DFT results

| Compound | Space group | Functional | Remark | Result |
|---|---|---|---|---|
| Al4N3P | P-43m | AM05 | - | unit-cell volume (Z = 1) 101.7 Å³ |
| Sn3O4 | P42/mbc | r2SCAN+rVV10 | - | unit-cell volume 460.3 Å³; number of atoms in the cell 28; volume per atom 16.44 Å³ |
| CsRbLi2Te2 | P4mm | optB88-vdW | - | unit-cell volume (6 atoms) 203.7 Å³ |
| lead(IV) fluoride (PbF4) | I4/mmm | PET-OMat-S+D3(BJ) (machine-learned potential) | - | unit-cell volume (10 atoms) 153.5 Å³ |
| Sc6MgC2O6 | Fm-3m | r2SCAN meta-GGA | - | unit-cell volume (Z = 4) 704.4 Å³; volume per atom 11.74 Å³ |
| TaC | F-43m | vdW-DF-C09 | - | unit-cell volume (8 atoms) 110.7 Å³ |
| Zr4Ca4O11 | Amm2 | MACE-MPA-0 (machine-learned potential) | - | unit-cell volume (Z = 2) 547.0 Å³ |
| ZnAu2Pd2 | I4/mmm | HSE06 hybrid DFT | - | unit-cell volume (Z = 2) 156.6 Å³; volume per atom 15.66 Å³ |
| La4Y2OsCd2 | Immm | r2SCAN meta-GGA | - | unit-cell volume 1111 Å³; number of atoms in the cell 36; volume per atom 30.85 Å³ |
| IrMo2O6 | P-3m1 | HSE06 hybrid DFT | not the ground state | unit-cell volume (9 atoms) 87.88 Å³ |
| InSb2GaAlAs5 | Cm | GGA-PBEsol | - | unit-cell volume 531.2 Å³; number of formula units Z 2 |
| dinickel boride (Ni2B) | I4/mcm | MACE-MPA-0 (machine-learned potential) | - | unit-cell volume 105.9 Å³; number of formula units Z 4; volume per atom 8.824 Å³ |